Cu3NbSe4 (100) (P-43m)/Cu2ZnSnS4 (001) (I-4) junction | r2SCAN+rVV10 | shortest distance across the interface 2.27 Å
La2Au3Al4Ge (space group P-4m2) | r²SCAN | volume-specific absorption cross-section σ_abs/V of a small sphere in H₂O (400–700 nm) 16 μm²/μm³ | volume-specific absorption cross-section σ_abs/V of a small sphere in H₂O (700–1350 nm) 6.6 μm²/μm³